Simulation summary

Crystal & Space group & Method & Remark & Result \\
\hline
orthorhombic V$_{2}$WMoS$_{8}$ & Pmm2 & optB88-vdW & - & cell volume V 214.1 Å³; number of formula units Z 1 \\
cubic TaIrTiAl & F$\bar{4}$3m & PBEsol & not the ground state & unit-cell volume (Z = 4) 246.3 Å³ \\